DFT results

1. TeSe2 (space group #166), holes: r2SCAN with spin–orbit coupling (remark: The undoped crystal's own electrons and holes change the coefficient by 10 μV/K or more up to 10¹⁹ per cm³ at 300 K, up to 10²⁰ at 600 K and up to 10²⁰ at 900 K, and the second set's often at heavier doping and lower temperature too. Those values, of which some even have their sign reversed, hang on the gap, and on giving electrons and holes the same relaxation time. r2SCAN usually makes a gap too narrow. HSE06 gives these bands a gap of 0.25 eV) Seebeck coefficient α for a doping density of 1e+18/cm³ at room temperature 122 μV/K, Seebeck coefficient α for a doping density of 1e+19/cm³ at room temperature 423 μV/K, Seebeck coefficient α for a doping density of 1e+20/cm³ at room temperature 262 μV/K, Seebeck coefficient α for a doping density of 1e+21/cm³ at room temperature 117 μV/K
2. HgZnS2 (space group #122), conduction electrons: HSE06 with spin–orbit coupling Seebeck coefficient α for a doping density of 1e+18/cm³ at room temperature -250 μV/K, Seebeck coefficient α for a doping density of 1e+19/cm³ at room temperature -92 μV/K, Seebeck coefficient α for a doping density of 1e+20/cm³ at room temperature -25 μV/K